Simulation summary

Sc6SeTe8 in P3m1, #156, (0001) in-plane biaxial strain of +1% by r²SCAN+rVV10 => a 4.146 angstrom, lattice constant c 30.12 angstrom, ρ_calc 5.070 g/cc, average nearest-neighbor distance 2.858 angstrom, shortest Sc–neighbor distance in the first coordination shell 2.658 angstrom, longest Sc–neighbour distance in the first coordination sphere 3.059 angstrom
K3TiV2O8 in C2/m by r²SCAN+U => electron DOS effective mass 1.6 m_0, effective density of states in the conduction band at 300 K 5.2e+19 per cm³, energy distance to the next-lowest conduction band with the same spin orientation 0.22 eV, effective mass of a hole (m*h) 6.0 m_0, effective hole mass for density of states calculations 4.5 m_0, effective density of states for holes at T = 300 K 2.4e+20 per cm³